First-principles data

crystal, symmetry, system, method, remark, result
Sr2In5Ga3, P-4m2, -, r2SCAN, -, reflectance at 450 nm 64 %; reflectance at 550 nm 59 %; reflectance at 633 nm 60 %; reflectance at 650 nm 60 %
"O-Ta glass (28.6 at.% Ta, balance O)", -, "point defect Ti_Ta, ⟨…⟩ over sites", HSE06, this method failed its lab check; a learned potential made the glass, (0/-) CTL above the VBM 1.02 eV; (0/-) CTL below the CBM 3.86 eV; (-/2-) CTL above the VBM 4.60 eV; (-/2-) CTL below the CBM 0.28 eV
ZrCu8, I4/mmm, -, SevenNet-l3i5 (machine-learned potential), without LO-TO splitting, highest Γ-point phonon frequency 208 cm⁻¹
MgZrN2, R-3m, "Li on Mg's site, in the growth that favours it most", r2SCAN with HSE06 band edges, -, "formation energy (charge 0, Fermi level at VBM) 2.21 eV; formation energy (charge -1, Fermi level at VBM) 2.22 eV"
GaSiZr, No. 63, -, r2SCAN, -, net spin moment 0.0 μB per atom
WC-type MoP(10-10)/monoclinic HfO2(11-1) junction, -, -, r2SCAN+rVV10, this method failed a lab check: work of separation, W_sep 1.21 J m-2
ordered SnS1.5Se0.5, No. 2, (100) in-plane biaxial strain of +0.8%, r2SCAN+D3(BJ), -, lowest zone-center optical phonon frequency (negative if imaginary) 69.07 cm⁻¹
AlBS3, No. 36, -, r2SCAN+rVV10 and r2SCAN, -, largest longitudinal component of the piezoelectric stress tensor in any direction 0.21 C/m²; hydrostatic charge coefficient dh (absolute value) 0.0 pC/N; highest thickness coupling coefficient k_t² 0.2 %; largest thickness-shear coupling k² 0.5 %; maximum effective transverse piezoelectric stress constant of a clamped thin film 0.29 C/m²; largest piezoelectric energy harvesting (PEH) figure of merit 0.97 GPa
Br2Cl6Li6Mg, No. 225, -, r2SCAN, -, r2SCAN gap without SOC 6.59 eV
CsDyMo2O8, No. 13, -, r2SCAN shifted to the HSE06 gap, -, static refractive index n(0) 1.97; electronic contribution to the dielectric constant 3.86; 589 nm refractive index 2.01; optical anisotropy Δn in the long-wavelength limit 0.027; birefringence (λ = 589 nm) 0.026; Abbe number Vd 30
Ti3Nb2Rh, Cmmm, -, r2SCAN, "metallic, and in good metals electrons carry most of the heat", B/G ratio 3.46; longitudinal elastic wave velocity (vl) 5.47 km/s; S-wave velocity VS 2.50 km/s; mean sound speed 2.81 km/s; Debye temperature θD 330 K; minimum lattice thermal conductivity 0.90 W m-1 K-1
Ge3La2Ni4Sb, No. 115, -, r2SCAN, -, average imaginary part of the interband relative permittivity (800–2500 nm) 27
BaSr2RhIn, P4/mmm, -, r2SCAN, -, wavelength of the dip in R(λ) 440 nm; reflectance at the local minimum of the reflection spectrum 35 %
Ge3O5(OH)2, C2, -, r2SCAN+rVV10, -, net spin moment 0.0 μB per atom
L12 Rh3Ta, No. 221, -, r2SCAN, -, intrinsic resistivity at 300 K 8 micro-ohm cm
CdMoN2, No. 186, -, r2SCAN, -, lowest zone-center optical phonon frequency (negative if imaginary) 33.44 cm⁻¹
ScNpMoO6, P42nm, -, r2SCAN, -, E_hull 99 meV per atom; energy of cohesion 6.49 eV/atom; crystallographic density Dx 6.81 g cm⁻³; ΔEf with SOC -3.038 eV/atom
PdPt, No. 194, -, HISS, -, volume per atom 15 Å³ per atom
Fe2Pd9V, No. 123, -, r2SCAN + spin-orbit coupling, -, net spin magnetization 0.71 T
CaAgF3, Cmmm, -, r2SCAN, elastically unstable, C44 -4.8 GPa; C55 8.0 GPa; C66 13.9 GPa
As2CuF12, No. 2, -, r2SCAN+rVV10, -, E_hull 0.0 meV per atom; energy of cohesion 3.60 eV/atom; crystallographic density Dx 4.17 g cm⁻³
OSiSr3, No. 74, -, r2SCAN + spin-orbit coupling, "The undoped crystal's own electrons and holes change the coefficient by 10 μV/K or more up to 10¹⁸ per cm³ at 600 K and up to 10¹⁹ at 900 K, and the second set's often at heavier doping and lower temperature too. Those values hang on the gap, and on giving electrons and holes the same relaxation time. r2SCAN usually makes a gap too narrow. HSE06 gives these bands a gap of 0.58 eV", "σc/τ (undoped, 300 K) 0.00085 ×10¹⁸ per Ω m s; σc/τ (undoped, 600 K) 0.10 ×10¹⁸ per Ω m s; σc/τ (undoped, 900 K) 0.66 ×10¹⁸ per Ω m s"
Rh3SiY2, No. 166, -, r2SCAN, -, Y 4d projected DOS at the Fermi level (states/eV per Y atom) 0.42; Rh 4d projected DOS at the Fermi level (states/eV per Rh atom) 0.39; Si 3p projected DOS at the Fermi level (states/eV per Si atom) 0.40
R-3m PdCoO2(01-12) on P21/m MoTe2(001), -, -, r2SCAN+rVV10, -, W_sep 0.71 J m-2; shortest interatomic distance across the interface 2.65 Å; work function of PdCoO2 minus that of MoTe2 0.21 eV